First-principles data

When orthorhombic Zr₂Ta₂CoIrSi₄ (space group C222) is calculated with HSE (remark: doubtful), the volume of the unit cell (Z = 2) is 325.9 Å³. When monoclinic TaMoC (space group C2/m) is calculated with r²SCAN, the volume of the unit cell is 157.8 Å³, the number of atoms in the cell is 12 and the volume per atom is 13.15 Å³. When LiMgPdSn-type MnFeCoSi is calculated with r²SCAN, the volume of the unit cell is 172.2 Å³ and the number of formula units Z is 4. We ran SCAN on monoclinic Y₃Ga₂Al₃N₈ (space group Pm) and found that its volume of the unit cell is 210.4 Å³ and its number of atoms in the cell is 16. We ran r2SCAN+rVV10 on tetragonal K₅CoO₂Te (space group P4/mmm) and found that its volume of the unit cell (Z = 1) is 253.4 Å³. When orthorhombic LaPtC₂ (space group Amm2) is calculated with PET-OMat-S (machine-learned potential), the volume of the unit cell is 124.7 Å³, the number of formula units Z is 2 and the volume per atom is 15.59 Å³. When scheelite scandium vanadate is calculated with SevenNet-l3i5 (machine-learned potential), the volume of the unit cell (Z = 4) is 260.3 Å³. When trigonal GaSc₂N₃ (space group P3m1) is calculated with DFT-LDA, the volume of the unit cell (6 atoms) is 77.90 Å³.